Ca$_2$LaY (space group P4mm, tetragonal) by r2SCAN -> modulus of rigidity 14.3 GPa, elastic modulus 35.7 GPa, Poisson ratio (ν) 0.25, volumetric mass density 3.25 g/cm³, bulk modulus (K) 23.4 GPa, universal anisotropic index 1.5
InAu2BaS4 (space group I222, no. 23) by r2SCAN+rVV10 -> modulus of rigidity 14.9 GPa, elastic modulus 40.2 GPa, Poisson ratio (ν) 0.35, volumetric mass density 6.67 g/cm³, bulk modulus (K) 42.6 GPa, universal anisotropic index 1.4
BaGe$_2$Mg (space group Pnma, orthorhombic) by r2SCAN -> modulus of rigidity 31.9 GPa, elastic modulus 77.5 GPa, Poisson ratio (ν) 0.21, volumetric mass density 4.92 g/cm³, bulk modulus (K) 44.7 GPa, universal anisotropic index 0.66
AuP$_2$Sn$_4$ (space group C2/m, monoclinic) by r2SCAN+rVV10 -> modulus of rigidity 23.3 GPa, elastic modulus 62.0 GPa, Poisson ratio (ν) 0.33, volumetric mass density 7.12 g/cm³, bulk modulus (K) 57.5 GPa, universal anisotropic index 1.2
Al$_2$CN$_2$Ti$_5$ (space group R-3m, rhombohedral) by r2SCAN -> modulus of rigidity 131 GPa, elastic modulus 312 GPa
Ca$_6$Mg$_{23}$ (space group Fm-3m, cubic) by r2SCAN -> modulus of rigidity 19.9 GPa, elastic modulus 49.6 GPa, Poisson ratio (ν) 0.25, volumetric mass density 1.72 g/cm³, bulk modulus (K) 32.9 GPa, universal anisotropic index 0.95
TaRu3 (space group P63/mmc) by r2SCAN -> modulus of rigidity 92.5 GPa, elastic modulus 251 GPa, Poisson ratio (ν) 0.36, volumetric mass density 13.8 g/cm³, bulk modulus (K) 296 GPa, universal anisotropic index 0.46
TiVAl4 (space group I41md) by PBEsol -> modulus of rigidity 84 GPa, elastic modulus 206 GPa
Cd$_3$S$_2$Se (space group Cc, monoclinic) by r2SCAN+rVV10 -> modulus of rigidity 16 GPa, elastic modulus 43 GPa
Ag$_8$In$_2$Mg (space group C2/m, monoclinic) by r2SCAN -> modulus of rigidity 20.8 GPa, elastic modulus 57.9 GPa, Poisson ratio (ν) 0.39, volumetric mass density 9.25 g/cm³, bulk modulus (K) 87.5 GPa, universal anisotropic index 7.4
AuFO (space group R-3, rhombohedral) by r2SCAN -> modulus of rigidity 12.9 GPa, elastic modulus 35.0 GPa, Poisson ratio (ν) 0.35, volumetric mass density 7.20 g/cm³, bulk modulus (K) 35.8 GPa, universal anisotropic index 5.5
AlMnNi$_6$ (space group P4/mmm, tetragonal) by r2SCAN -> modulus of rigidity 97.5 GPa, elastic modulus 250 GPa, Poisson ratio (ν) 0.28, volumetric mass density 8.14 g/cm³, bulk modulus (K) 193 GPa, universal anisotropic index 1.3
Nb$_5$VW$_4$ (space group P4/mmm, tetragonal) by r2SCAN -> modulus of rigidity 63.3 GPa, elastic modulus 172 GPa, Poisson ratio (ν) 0.36, volumetric mass density 12.4 g/cm³, bulk modulus (K) 207 GPa, universal anisotropic index 0.60
A15 GeMo$_3$ by r2SCAN -> modulus of rigidity 128 GPa, elastic modulus 329 GPa
InLa$_2$Ni$_2$ (space group Pbam, orthorhombic) by r2SCAN -> modulus of rigidity 25.9 GPa, elastic modulus 68.7 GPa, Poisson ratio (ν) 0.33, volumetric mass density 7.40 g/cm³, bulk modulus (K) 65.2 GPa, universal anisotropic index 0.40
LiZnGaSi3AsSe (space group R-3m, rhombohedral) by r2SCAN -> modulus of rigidity 45 GPa, elastic modulus 111 GPa
Tl2HgGeTe4 (space group I-42m) by r2SCAN+rVV10 -> modulus of rigidity 12.9 GPa, elastic modulus 33.5 GPa, Poisson ratio (ν) 0.30, volumetric mass density 7.84 g/cm³, bulk modulus (K) 27.3 GPa, universal anisotropic index 0.34
Sc4PtZn3 (space group Pmmm) by r2SCAN -> modulus of rigidity 52.5 GPa, elastic modulus 133 GPa, Poisson ratio (ν) 0.27, volumetric mass density 6.52 g/cm³, bulk modulus (K) 95.2 GPa, universal anisotropic index 0.94
FeN$_{32}$Zr$_{31}$ (space group Pm-3m, cubic) by r2SCAN -> modulus of rigidity 157 GPa, elastic modulus 393 GPa
Pd3Ga (space group Pm-3m) by r2SCAN -> modulus of rigidity 42 GPa, elastic modulus 117 GPa
LaNbSi (space group P4/nmm) by r2SCAN+rVV10 -> modulus of rigidity 36 GPa, elastic modulus 92 GPa
Sb$_2$Si$_2$Zr$_5$ (space group Cmce, orthorhombic) by r2SCAN -> modulus of rigidity 31.5 GPa, elastic modulus 86.8 GPa, Poisson ratio (ν) 0.38, volumetric mass density 6.67 g/cm³, bulk modulus (K) 119 GPa, universal anisotropic index 22
DyNi4Cd (space group F-43m) by r2SCAN -> modulus of rigidity 68.8 GPa, elastic modulus 179 GPa, Poisson ratio (ν) 0.30, volumetric mass density 10.1 g/cm³, bulk modulus (K) 148 GPa, universal anisotropic index 0.11
Fe$_6$Ga$_6$Mn (space group Immm, orthorhombic) by r2SCAN -> modulus of rigidity 69.4 GPa, elastic modulus 177 GPa, Poisson ratio (ν) 0.28, volumetric mass density 7.53 g/cm³, bulk modulus (K) 132 GPa, universal anisotropic index 0.80
C$_2$CeN$_2$Zr$_3$ (space group P6$_3$mc, hexagonal) by r2SCAN -> modulus of rigidity 139 GPa, elastic modulus 340 GPa
AgCaF$_4$ (space group I4$_1$/a, tetragonal) by r2SCAN -> modulus of rigidity 25.3 GPa, elastic modulus 67.4 GPa, Poisson ratio (ν) 0.33, volumetric mass density 4.57 g/cm³, bulk modulus (K) 53.5 GPa, universal anisotropic index 1.6
YAlC (space group Cmcm) by r2SCAN+rVV10 -> modulus of rigidity 76.8 GPa, elastic modulus 187 GPa, Poisson ratio (ν) 0.21, volumetric mass density 4.35 g/cm³, bulk modulus (K) 105 GPa, universal anisotropic index 1.5
C$_{12}$H$_{16}$NiO$_2$S$_8$ (space group P-1, triclinic) by r2SCAN+rVV10 -> modulus of rigidity 6.5 GPa, elastic modulus 16.5 GPa, Poisson ratio (ν) 0.28, volumetric mass density 1.81 g/cm³, bulk modulus (K) 11.5 GPa, universal anisotropic index 2.8
Al5SiAs4 (space group I-4) by r2SCAN -> modulus of rigidity 25 GPa, elastic modulus 67 GPa
CdGd$_4$Ru (space group F-43m, cubic) by r2SCAN -> modulus of rigidity 24.9 GPa, elastic modulus 65.1 GPa, Poisson ratio (ν) 0.31, volumetric mass density 8.69 g/cm³, bulk modulus (K) 56.8 GPa, universal anisotropic index 0.04
CuNi(SO4)2 (space group P21/c) by r2SCAN+U -> modulus of rigidity 46.0 GPa, elastic modulus 115 GPa, Poisson ratio (ν) 0.25, volumetric mass density 3.86 g/cm³, bulk modulus (K) 70.2 GPa, universal anisotropic index 0.63
InMg$_2$O$_6$Ta (space group R3, rhombohedral) by r2SCAN -> modulus of rigidity 86.4 GPa, elastic modulus 222 GPa, Poisson ratio (ν) 0.28, volumetric mass density 6.53 g/cm³, bulk modulus (K) 169 GPa, universal anisotropic index 0.10